triclinic Ca5V3O13 [P-1, triclinic] by r2SCAN+U => maximum local magnetic moment 0.87 Bohr magnetons, μ_0M_s 0.00 T, FM stabilisation energy against the most favourable competing order -5.7 meV per magnetic atom
triclinic Ca3LaCr2Ti2O12 [P1, triclinic] by hybrid DFT (HSE06) => maximum local magnetic moment 2.37 Bohr magnetons, μ_0M_s 0.00 T, FM stabilisation energy against the most favourable competing order -5 meV per magnetic atom
tetragonal Fe2CoB2 [P4/mbm, tetragonal] by DFT (r2SCAN) => maximum local magnetic moment 2.36 Bohr magnetons, μ_0M_s 1.68 T, magnitude of the spin polarization at the Fermi level 45 %, FM stabilisation energy against the most favourable competing order 118 meV per magnetic atom
tetragonal Sc3ZrCu2 [P4/mmm, tetragonal] by DFT (r2SCAN) (remark: the magnetic order is undecided) => maximum local magnetic moment 0.26 Bohr magnetons, μ_0M_s 0.00 T, magnitude of the spin polarization at the Fermi level 0.00 %, FM stabilisation energy against the most favourable competing order -2 meV per magnetic atom